First-principles data

When the (100) face of monoclinic RuSbTe (P2₁) (SbTe termination above 2 Ru, from the bulk band edges) is calculated with hybrid DFT (HSE06), the VBM depth below vacuum is 5.2 eV.

We ran r²SCAN+rVV10 with HSE06 band edges on a tantalum vacancy defect in monoclinic TaOI₂ (C2/m) (assuming phase equilibrium with the bulk decomposition products) (remark: further charges may be stable) and found that its energy of defect formation with the Fermi level at the gap centre is 4.60 eV.

We ran RPA@r²SCAN on hexagonal IrGe (P6₃/mmc) and found that its energy per atom referenced to the Pnma structure is 69.24 meV per atom.

We ran hybrid DFT (HSE06) on tetragonal NbIrCo₂ (P4/mmm) (-1.6% isotropic strain within the (110) plane) and found that its density of states N(E) averaged over approximately E_F ± 0.2 eV is 0.311 states/eV per atom, its average Fermi velocity is 5.453 10⁵ m/s, its total energy per atom referenced to zero strain is 12.85 meV per atom and its average in-plane normal stress (+ tensile, − compressive) is -10.37 GPa.

We ran hybrid DFT (HSE06) on fluorine replacing oxygen in a-Hf₃₃.₃₃O₆₆.₆₇ (at.%) (remark: this method failed its lab check; a learned potential made the glass) and found that its site-to-site standard deviation of the ε(0/-1) transition level relative to the valence band maximum is 0.29 eV and its site-to-site standard deviation of the ε(+1/-1) transition level relative to the valence band maximum is 0.28 eV.

We ran PET-OMat, harmonic, on a structure that the potential relaxed and DFT didn't on trigonal PtSe₂ (P3̄m1) (remark: without LO-TO splitting) and found that its top zone-centre optical mode is 217 cm^-1.

We ran DD-RSH-CAM on hafnium replacing zinc in cubic ZnSe and found that its emission linewidth at 300 K for hole capture by the +1 charge state is 0.32 eV.

When rhombohedral In₆IrO₁₂ (R3̄) is calculated with DFT (r2SCAN), the root mean square atomic displacement (In, ∥ c, 298 K) is 0.070 Å, the rms displacement of In perpendicular to c at 298 K is 0.073 Å, the root mean square atomic displacement (Ir, ∥ c, 298 K) is 0.056 Å, the rms displacement of Ir perpendicular to c at 298 K is 0.055 Å, the root mean square atomic displacement (O, ∥ c, 298 K) is 0.079 Å and the rms displacement of O perpendicular to c at 298 K is 0.088 Å.

When YAuZn2 (Cmcm) is calculated with DFT (r2SCAN), the single-crystal elastic constant C11 is 162 GPa, the single-crystal elastic constant C12 is 68.0 GPa, the single-crystal elastic constant C13 is 80.2 GPa, the single-crystal elastic constant C22 is 161 GPa, the single-crystal elastic constant C23 is 78.3 GPa and the single-crystal elastic constant C33 is 106 GPa.

We ran DFT (r2SCAN) on NaTl-type NaIn and found that its λ_ep is 0.22, its proportion of the total e-ph coupling strength λ carried by the three lowest-lying branches is 46 %, its superconducting critical temperature T_c is 0.00 K, its superconducting Tc from anisotropic theory is 0.00 K, its phonon-enhanced Sommerfeld coefficient is 0.92 mJ/(K² mol of formula units) and its density of states at the Fermi level for both spins is 0.16 per eV per atom.

When tetragonal YCo₂SiSb (I4mm) is calculated with SevenNet-l3i5 (machine-learned potential) (remark: without LO-TO splitting), the top zone-centre optical mode is 368 cm^-1.

When the (001) face of tetragonal GdOBr (P4/nmm) (Br termination above Gd, from the bulk band edges) is calculated with hybrid DFT (HSE06), the surface EA is 2.3 eV.

We ran PET-OMAD-S (machine-learned potential) on trigonal ScHfSnN (P3̄m1) and found that its bulk modulus B_0 is 125 GPa.

We ran PBEsol, with the gap widened to HSE06's on monoclinic Ag₂GeS₃ (Cc) and found that its high-frequency dielectric constant with the band gap corrected to the HSE06 value is 6.6 and its total (electronic + ionic) dielectric constant with the gap shifted to that of HSE06 is 10.1.

We ran r²SCAN+rVV10 on trigonal InSiTe₃ (P3̄1m) and found that its convex hull distance ΔE_hull is 0.0 meV per atom, its cohesive energy (E_coh) is 3.29 eV per atom, its theoretical density is 5.58 g/cm3 and its ΔE_f with SOC is -0.291 eV per atom.

We ran r²SCAN+rVV10 on monoclinic TlAgCd₂Cl₈ (P2/m) and found that its m*_h (∥ [101̄]) is 0.64 mₑ and its hole effective mass along b is 5.5 mₑ.

We ran hybrid DFT (HSE06) on a defect pair of tungsten replacing hafnium and lanthanum replacing hafnium in ordered Hf₀.₅Zr₀.₅O₂ (Pc) (ordered alloy phase) (remark: shallow levels aren't counted) and found that its highest charge state in which the defect is stable is 2 e.

We ran DFT (r2SCAN) on orthorhombic CsGaBr₄ (Pnma) and found that its E_form is -1.4 eV per atom.

When monoclinic Ca₃Mn₂WO₉ (P2₁/c) is calculated with r²SCAN+U, the convex hull distance ΔE_hull is 21 meV per atom and the theoretical density is 5.40 g/cm3.

We ran DFT (r2SCAN) on the 119Sn Mössbauer effect in orthorhombic Sr₂Ag₃Sn (Pmc2₁) and found that its δ(Sn) relative to CaSnO₃ or SnO₂ is 1.89 mm/s, its Sn Mössbauer ΔE_Q is -0.49 mm/s, its V_zz(Sn) is 5.40 ×10²¹ V/m² and its η of the EFG at Sn is 0.75.

When hole transport in rhombohedral RbPt₂Se₃ (R3̄m) is calculated with HSE06 + spin-orbit coupling, the absolute Seebeck coefficient S(T = 600 K) at doping level N = 1e+18 cm⁻³ is 701 uV/K, the absolute Seebeck coefficient S(T = 600 K) at doping level N = 1e+19 cm⁻³ is 503 uV/K, the absolute Seebeck coefficient S(T = 600 K) at doping level N = 1e+20 cm⁻³ is 308 uV/K and the absolute Seebeck coefficient S(T = 600 K) at doping level N = 1e+21 cm⁻³ is 134 uV/K.

We ran DFT (r2SCAN) on orthorhombic VOF (Pnma) and found that its E_form is -2.9 eV per atom.

We ran DFT (r2SCAN) on the Hf₃Rh₅/germanium (110) interface and found that its interfacial energy is 0.30 J/m2.

We ran DFT (r2SCAN) on a neutral nitrogen vacancy defect in monoclinic Y₆N₅ (C2/m) (4h site at (0, 0.17, 0.5), N-rich conditions) and found that its ΔE_f is 4.3 eV.

When monoclinic BaLu₆Ge₇O₂₄ (P2₁/m) is calculated with DFT (r2SCAN), the wavenumber ν̃ of the most intense IR line is 715 cm^-1, the integrated IR intensity (strongest peak) is 2882 km/mol, the infrared intensity sum is 25340 km/mol and the highest infrared-active longitudinal optical mode frequency is 964 cm^-1.

We ran DFT (r2SCAN) on BaNi2P4 (Immm) and found that its Ba RMS displacement per axis at 298 K is 0.096 Å, its Ni RMS displacement per axis at 298 K is 0.076 Å and its P RMS displacement per axis at 298 K is 0.074 Å.

When conduction electrons in monoclinic BiSnBS₄ (P2₁) is calculated with HSE06 + spin-orbit coupling, the peak relaxation-time-normalized power factor at 300 K is 17 ×10¹⁰ W/(m K² s), the peak relaxation-time-normalized power factor at 600 K is 33 ×10¹⁰ W/(m K² s) and the peak relaxation-time-normalized power factor at 900 K is 40 ×10¹⁰ W/(m K² s).

We ran DFT (r2SCAN) on orthorhombic Nb₂RhGa (Pmmm) and found that its V_zz(Nb) is -3.26 ×10²¹ V/m², its η of the EFG at Nb is 0.16, its Nb quadrupolar coupling constant C_Q (absolute value) is 25.2 MHz, its Nb NQR frequency ν_NQR (highest line) is 4.19 MHz, its V_zz(Rh) is -3.38 ×10²¹ V/m² and its η of the EFG at Rh is 0.64.

We ran DFT (r2SCAN) on monoclinic BaSrLaBiO₆ (Pc) and found that its lattice vibrational free energy at 50 K is 48 meV per atom, its lattice vibrational free energy at 100 K is 46 meV per atom, its lattice vibrational free energy at 200 K is 31 meV per atom, its lattice vibrational free energy at 298 K is 8 meV per atom, its lattice vibrational free energy at 600 K is -103 meV per atom and its lattice vibrational free energy at 1000 K is -307 meV per atom.

We ran DFT (r2SCAN) on orthorhombic ordered Cd₀.₅Zn₀.₅O (Pmn2₁) and found that its convex hull distance ΔE_hull is 66 meV per atom, its cohesive energy (E_coh) is 3.44 eV per atom and its theoretical density is 6.31 g/cm3.

When orthorhombic Gd₂(CN₂)NCl (Cmmm) is calculated with DFT (r2SCAN), the total magnetic moment per atom is 0.0 Bohr magnetons per atom.

When MoRh2Zn (P4/mmm) is calculated with vdW-DF2 (remark: without LO-TO splitting), the top zone-centre optical mode is 213 cm^-1.